Simulation summary

Calculations on hexagonal ordered Si0.5Ge0.5 in P-6m2, #187 with LDA yield a unit cell volume (4 atoms) of 82.33 Å³.
With MACE-MPA-0 (machine-learned potential), we obtain for LaPtSb in P63mc a unit cell volume (6 atoms) of 156.0 Å³.
Calculations on monoclinic Li3TaO4 in C2/m, #12 with MACE-MPA-0 (machine-learned potential) yield a unit cell volume (Z = 2) of 155.1 Å³.
Calculations on tetragonal CaAgZnSi2 in I-4m2, #119 with r2SCAN yield a unit cell volume (10 atoms) of 184.0 Å³ and a volume per atom of 18.40 Å³.
With HSE06, we obtain for hexagonal Au3Cu in P6_3/mmc, #194 a unit cell volume of 130.5 Å³ and a number of atoms in the cell of 8.
With r2SCAN+rVV10, we obtain for tetragonal Cr4Pd in I4/mmm, #139 a unit cell volume of 136.8 Å³ and a number of formula units Z of 2.
With PBEsol, we obtain for monoclinic NaBO2 in P2_1/c, #14 a unit cell volume (16 atoms) of 210.0 Å³.
Calculations on fluorite-type SrCl2 with PBEsol+D3(BJ) yield a unit cell volume of 319.5 Å³, a number of atoms in the cell of 12 and a volume per atom of 26.63 Å³.